Computed values

| crystal | space group | theory | remark | result |
|---|---|---|---|---|
| Ti5Fe4Ir intermetallic | #123 | r2SCAN+rVV10 | doubtful | mean density of states in a window of roughly ±0.2 eV centred on E_F 0.554 states/eV per atom; spin polarization near the Fermi level 9.83 %; largest atomic spin magnetic moment 1.615 Bohr magnetons |
| PdCu15 intermetallic | #187 | SevenNet-0 (machine-learned potential) | - | volume 12.1 Å3/atom |
| Li3Mg13 intermetallic | #38 | r²SCAN | - | CIE 1976 lightness 95; color coordinate a* 0.00; b* -1; C* 1 |
| K3La(AsO4)2 | P21 | HSE | - | high-frequency dielectric constant ε_∞ 2.78; refractive index n 1.67; optical birefringence 0.045; normal-incidence reflectance below the band gap 0.063; clamped-ion polarisability 19.8 Å³ per formula unit |